Calculated properties

With DFT-r2SCAN, we obtain for Ir$_2$HfGa [P4/mmm] a unit-cell volume of 62.36 Å³, a number of atoms in the cell of 4 and a volume per atom of 15.59 Å³.
Calculations on Co$_2$InP [Pmmn] with DFT-PBEsol yield a unit cell volume (Z = 2) of 109.1 Å³.
With r2SCAN+rVV10, we obtain for Sn2MoTe5 [Cm] a unit cell volume of 1434 Å³ and a number of formula units Z of 6.
Calculations on calcite-type ScBO$_3$ with DFT-r2SCAN yield a conventional cell volume (hexagonal axes, 30 atoms) of 300.6 Å³ and a volume per atom of 10.02 Å³.
With MACE-MPA-0 (machine-learned potential), we obtain for Ga$_4$Al$_4$Si$_3$GeO$_{20}$ [P1] a conventional cell volume of 378.0 Å³ and a number of formula units Z of 1.
Calculations on Li$_8$SrPt [Fm$\bar{3}$m] with DFT-r2SCAN yield a volume of the conventional unit cell (Z = 4) of 974.8 Å³.
With DFT-HSE06, we obtain for Al$_4$Zr$_2$TiO$_{12}$ [R$\bar{3}$] a cell volume V (hexagonal axes, 57 atoms) of 569.3 Å³ and a volume per atom of 9.987 Å³.
Calculations on Mg2CdZnSe2S2 [C2] with DFT-PBEsol yield a volume of the unit cell of 380.8 Å³, a number of formula units Z of 2 and a volume per atom of 23.80 Å³.
Calculations on FeV$_2$O$_4$ [Fd$\bar{3}$m] with vdW-DF2 yield a conventional cell volume of 630.0 Å³ and a number of formula units Z of 8.
Calculations on TiNiSi [F$\bar{4}$3m] with LAK yield a cell volume V (Z = 4) of 175.3 Å³.
Calculations on Li7Be4Mo9Si14N36 [Cm] with r2SCAN+rVV10 yield a volume of the unit cell (Z = 2) of 1331 Å³ and a volume per atom of 9.510 Å³.
Calculations on columbite-type CaNb$_2$O$_6$ with rVV10 yield a cell volume V of 465.1 Å³ and a number of formula units Z of 4.
Calculations on Ir$_2$CuPtAl$_4$ [C222] with PET-OMat-S (machine-learned potential) yield a unit-cell volume of 225.2 Å³ and a number of formula units Z of 2.
With HSEsol, we obtain for K$_{23}$Bi$_8$CuCl$_{48}$ [P1] a cell volume (Z = 1) of 2489 Å³ and a volume per atom of 31.11 Å³.
With DFT-r2SCAN, we obtain for RbYS2 [R-3m] a volume of the conventional unit cell (hexagonal axes) of 328.9 Å³ and a number of atoms in the cell of 12.
With DFT-PBE, we obtain for Hf$_3$ZrN$_4$ [Pm$\bar{3}$m] a unit-cell volume of 94.51 Å³ and a number of formula units Z of 1.
With DFT-r2SCAN, we obtain for Sc$_4$Pd$_3$PtSb$_4$ [P$\bar{4}$3m] a unit-cell volume (12 atoms) of 255.5 Å³ and a volume per atom of 21.29 Å³.
With DFT-r2SCAN, we obtain for cubic perovskite SrFeO$_3$ [Pm$\bar{3}$m] a unit cell volume of 56.04 Å³ and a number of atoms in the cell of 5.
Calculations on IrAsTe [Pmn21] with DFT (LDA) yield a unit-cell volume (Z = 2) of 120.9 Å³.
Calculations on D03 Ta$_3$W [Fm$\bar{3}$m] with PET-OMat-S (machine-learned potential) yield a unit cell volume (16 atoms) of 282.4 Å³ and a volume per atom of 17.65 Å³.
Calculations on ordered CuI$_{0.5}$Br$_{0.5}$ [P$\bar{4}$m2] with DFT-PBEsol yield a conventional cell volume of 96.16 Å³ and a number of atoms in the cell of 4.
Calculations on Cs$_2$Sn$_2$Cl$_3$Br$_3$ [P$\bar{4}$m2] with DFT-PBE yield a volume of the conventional unit cell of 385.2 Å³ and a number of atoms in the cell of 10.
With DFT-r2SCAN, we obtain for YScSe2 [P-3m1] a cell volume V (Z = 1) of 89.96 Å³.
With DFT-PBEsol, we obtain for TiWSi$_4$ [Amm2] a unit cell volume (12 atoms) of 165.4 Å³ and a volume per atom of 13.78 Å³.
With r2SCAN+rVV10, we obtain for vacancy-ordered double perovskite Cs$_2$HfBr$_6$ [Fm$\bar{3}$m] a conventional cell volume of 1247 Å³ and a number of atoms in the cell of 36.
With DFT-r2SCAN, we obtain for MgMn$_3$CoNi$_3$ [R$\bar{3}$m] a cell volume V (hexagonal axes) of 297.1 Å³ and a number of formula units Z of 3.
Calculations on LaSmO$_2$Te [I4mm] with DFT-HSE06 yield a cell volume V of 213.2 Å³ and a number of atoms in the cell of 10.
With DFT-PBE, we obtain for CrHfTaO$_6$ [P4$_2$nm] a cell volume V (Z = 2) of 210.1 Å³ and a volume per atom of 11.67 Å³.
With r2SCAN+rVV10, we obtain for barite-type BaBeF$_4$ a cell volume V (24 atoms) of 322.6 Å³.
Calculations on ordered NaBr$_{0.5}$I$_{0.5}$ [R$\bar{3}$m] with DFT-r2SCAN yield a volume of the conventional unit cell (hexagonal axes) of 356.6 Å³ and a number of atoms in the cell of 12.
With MACE-MPA-0 (machine-learned potential), we obtain for Ta$_2$Nb$_3$Ag [Cmmm] a cell volume V (12 atoms) of 216.9 Å³ and a volume per atom of 18.07 Å³.
With r2SCAN+U, we obtain for NaCo2VO6 [Cm] a unit cell volume of 233.6 Å³ and a number of atoms in the cell of 20.